DFT results

Q: What does r2SCAN meta-GGA give for a random solid solution of Ca0.5Sr3.5IrO6 (space group #167)?
A: The alloy formation energy relative to the end members is -3.4 meV atom⁻¹, the solid-solution interaction parameter W is -0.086 eV per shared site, the net spin moment m_s is 0.09 μB per atom, the ρ is 6.38 g/cc and the deviation from Vegard's law, (V − V_Vegard)/V_Vegard is 0.1 %.

Q: What does r2SCAN meta-GGA give for HfZr4TiSi4 (space group #83)?
A: The total magnetic moment per atom is 0.00 μB per atom.